{"formula": "Sn3SiGe4", "sg": "#38", "xc": "PBEsol", "cell volume (16 atoms) [Å³]": 428.0, "volume per atom [Å³]": 26.75}
{"formula": "WSSe", "sg": "#6", "xc": "PET-OMAD-S+D3(BJ) (machine-learned potential)", "unit cell volume (6 atoms) [Å³]": 106.0, "volume per atom [Å³]": 17.67}
{"formula": "Cu3SbSe4", "sg": "#121", "xc": "vdW-DF3-opt1", "conventional cell volume (Z = 2) [Å³]": 358.1}
{"formula": "TaNb3Cr8", "sg": "P3m1", "xc": "r2SCAN", "unit cell volume [Å³]": 165.2, "number of formula units Z": 1, "volume per atom [Å³]": 13.76}